Task: estimate the r2SCAN result for tetragonal SrNiIrGaGe (P4/nmm).
Answer: volume of the conventional unit cell 181.9 Å³, number of atoms in the cell 10 and volume per atom 18.19 Å³

Task: estimate the rSCAN result for B20 manganese silicide (P2<sub>1</sub>3) (remark: doubtful).
Answer: cell volume (Z = 4) 94.64 Å³

Task: estimate the LDA result for tetragonal Nb<sub>2</sub>TaIr (P4<sub>2</sub>/mmc).
Answer: unit cell volume 132.7 Å³ and number of formula units Z 2

Q: What does PET-MAD-S 1.6 (machine-learned potential) give for WP (I41md)?
A: The unit cell volume is 115.6 Å³ and the number of atoms in the cell is 8.

Task: estimate the r²SCAN+rVV10 result for monoclinic SbTe<sub>5</sub> (P2/m).
Answer: volume of the unit cell 190.1 Å³ and number of atoms in the cell 6

Q: What does PBEsol give for tetragonal TiAg<sub>3</sub> (P4/nmm)?
A: The conventional cell volume (Z = 2) is 132.8 Å³ and the volume per atom is 16.60 Å³.

Q: What does PBEsol give for rhombohedral ordered Sn<sub>0.3</sub>Ge<sub>0.3</sub>Si<sub>0.4</sub> (R3m)?
A: The conventional cell volume (hexagonal axes) is 746.1 Å³, the number of atoms in the cell is 30 and the volume per atom is 24.87 Å³.

Task: estimate the PBEsol result for orthorhombic WTiO<sub>4</sub> (Imm2).
Answer: unit cell volume (Z = 2) 192.6 Å³ and volume per atom 16.05 Å³

Task: estimate the PBEsol result for Pb5S4Se (Immm).
Answer: volume of the unit cell 523.7 Å³ and number of atoms in the cell 20

Q: What does rev-vdW-DF2 give for monoclinic Ni<sub>3</sub>Cl<sub>5</sub>Br (Cm)?
A: The cell volume V (Z = 2) is 362.5 Å³.

Task: estimate the HSE06+D3 result for tetragonal Ca<sub>4</sub>Cl<sub>3</sub>FAt<sub>4</sub> (I-42m).
Answer: cell volume V (Z = 2) 741.3 Å³

Task: estimate the r²SCAN+rVV10 result for monoclinic K<sub>2</sub>FeI<sub>4</sub> (P2<sub>1</sub>/m).
Answer: conventional cell volume 559.0 Å³ and number of atoms in the cell 14

Task: estimate the PBEsol result for CoCd (P-6m2).
Answer: cell volume (Z = 1) 29.48 Å³

Q: What does r2SCAN give for tetragonal GdNi<sub>2</sub>Sn<sub>2</sub> (P4/nmm)?
A: The cell volume V (Z = 2) is 192.6 Å³.

Q: What does r²SCAN+rVV10 give for Rb2PbSnSb2 (P3m1)?
A: The cell volume is 233.5 Å³ and the number of formula units Z is 1.

Task: estimate the SevenNet-0 (machine-learned potential) result for cubic ZnCu<sub>7</sub> (Fm-3m).
Answer: unit cell volume 386.1 Å³ and number of formula units Z 4